Ga7AlSb8 (space group F-43m), V on Ga's site, site 24g at 0.0 0.25 0.25
functional: r²SCAN+rVV10 with HSE06 band edges
remark: further charges may be stable
emission FWHM at 300 K for hole capture in charge state -1: 0.19 eV

Ca2LaNbO6 (space group Pc, No. 7), Ti substitutional on Nb
functional: r²SCAN with HSE06 band edges
free-to-bound emission linewidth at 300 K (electron capture in charge state 0): 0.69 eV

Y2(CN2)3 (space group C2/m, No. 12), Mg substitutional on Y
functional: r²SCAN with HSE06 band edges
remark: further charges may be stable
free-to-bound emission linewidth at 300 K (electron capture in charge state 0): 0.50 eV

Ca2VO4Cl (space group Pbcm, No. 57), vacant O site, crystallographic site 8e, x/a = 0.46, y/b = 0.23, z/c = 0.62
functional: r²SCAN with HSE06 band edges
remark: further charges may be stable
emission FWHM at 300 K for hole capture in charge state +1: 0.70 eV

CaMg2N2 (space group P-3m1, No. 164), N self-interstitial
functional: r²SCAN with HSE06 band edges
free-to-bound emission linewidth at 300 K (electron capture in charge state +1): 0.76 eV

wurtzite BeO, Li substitutional on Be
functional: r²SCAN with HSE06 band edges
remark: further charges may be stable
free-to-bound emission linewidth at 300 K (electron capture in charge state 0): 0.91 eV

Mg5CdO6 (space group C2/m), Mg vacancy, site 4h at 0 0.17 0.5
functional: r²SCAN with HSE06 band edges
remark: further charges may be stable
free-to-bound emission linewidth at 300 K (electron capture in charge state -1): 0.65 eV

YVO4 (space group Cmcm), F on O's site, site 8f at 0 0.26 0.06
functional: r²SCAN with HSE06 band edges
remark: further charges may be stable
emission FWHM at 300 K for hole capture in charge state 0: 0.74 eV

Ag2SnTeS2 (space group Imm2, No. 44), Sb substitutional on Sn
functional: r²SCAN+rVV10 with HSE06 band edges
free-to-bound emission linewidth at 300 K (electron capture in charge state +1): 0.27 eV

K4GeSe4 (space group P-43n), Se vacancy, site 24i at 0.1 0.35 0.61
functional: r²SCAN+rVV10 with HSE06 band edges
remark: further charges may be stable
free-to-bound emission linewidth at 300 K (electron capture in charge state +1): 0.50 eV

ordered Sc0.125Ga0.875N (space group Cm, No. 8), vanadium substitutional on Sc
functional: r²SCAN with HSE06 band edges
remark: further charges may be stable
emission FWHM at 300 K for hole capture in charge state +1: 0.52 eV

CaCu2O4 (space group I41/a), interstitial Cu
functional: r²SCAN with HSE06 band edges
emission FWHM at 300 K for hole capture in charge state +1: 0.24 eV

orthorhombic InVO4, F substitutional on O, crystallographic site 8f, atomic coordinates (0, 0.25, 0.05)
functional: r²SCAN with HSE06 band edges
remark: further charges may be stable
emission FWHM at 300 K for hole capture in charge state 0: 0.69 eV

pyrite-type RuSe2, F substitutional on Se
functional: r²SCAN with HSE06 band edges
emission FWHM at 300 K for hole capture in charge state 0: 0.23 eV

rhombohedral LaOF, N substitutional on O
functional: r²SCAN with HSE06 band edges
free-to-bound emission linewidth at 300 K (electron capture in charge state 0): 0.62 eV

CaB4S7 (space group Pmn21), N on S's site, site 4b at 0.24 0.84 0.51
functional: r²SCAN with HSE06 band edges
remark: further charges may be stable
free-to-bound emission linewidth at 300 K (electron capture in charge state 0): 0.38 eV

LiNbO3-type MgTiO3, F substitutional on O
functional: r²SCAN with HSE06 band edges
remark: further charges may be stable
emission FWHM at 300 K for hole capture in charge state 0: 0.67 eV

Ba2Sn3O8 (space group C2/m), N on O's site, site 4i at 0.09 0 0.4
functional: r²SCAN with HSE06 band edges
emission FWHM at 300 K for hole capture in charge state -1: 0.56 eV

Li4WO5 (space group P-1), N on O's site, site 2i at 0.17 0.81 0.57
functional: r²SCAN with HSE06 band edges
free-to-bound emission linewidth at 300 K (electron capture in charge state 0): 0.80 eV

Tb3CuSiSe7 (space group P63, No. 173), antisite Si on the Cu sublattice
functional: r²SCAN with HSE06 band edges
remark: further charges may be stable
free-to-bound emission linewidth at 300 K (electron capture in charge state +2): 0.29 eV

clinoenstatite (MgSiO3) (space group P21/c, No. 14), antisite Mg on the Si sublattice, crystallographic site 4e, x/a = 0.05, y/b = 0.16, z/c = 0.82
functional: r²SCAN with HSE06 band edges
free-to-bound emission linewidth at 300 K (electron capture in charge state -1): 0.74 eV

CuHgSeBr (space group Pmma, No. 51), Mg substitutional on Cu
functional: r²SCAN+rVV10 with HSE06 band edges
emission FWHM at 300 K for hole capture in charge state -1: 0.29 eV

Tm6UO12 (space group R-3), U on Tm's site
functional: r²SCAN with HSE06 band edges
remark: further charges may be stable
free-to-bound emission linewidth at 300 K (electron capture in charge state +3): 0.53 eV

ordered Mg0.25Hg0.25Cd0.5S (space group I-42m, No. 121), Eu substitutional on Hg
functional: r²SCAN+rVV10 with HSE06 band edges
free-to-bound emission linewidth at 300 K (electron capture in charge state +1): 0.28 eV